Calculated properties

formula, space group, system, method, E_surf [J/m²]
SiF4, I-43m, (1 1 0) facet, r²SCAN+rVV10, 0.11